First-principles data

r2SCAN meta-GGA gives F5LiNaPd [C2/c, #15] a conduction-band effective mass at 3° from the a axis of 24 m₀.

r2SCAN+U gives HfNi2O6Sn [R3, #146] an electron eff. mass (ab plane) of 0.40 m₀ and an electron m* (∥ c) of 0.44 m₀.

r2SCAN meta-GGA predicts that O12P3Te2 [R-3, #148] has an electron eff. mass (ab plane) of 12 m₀ and an electron m* (∥ c) of 4.9 m₀.

r2SCAN meta-GGA predicts that B6CLi [Amm2, #38] has an electron effective mass along [100] of 0.21 m₀, an electron m* (∥ c) of 0.32 m₀ and an electron effective mass along the b axis of 0.62 m₀.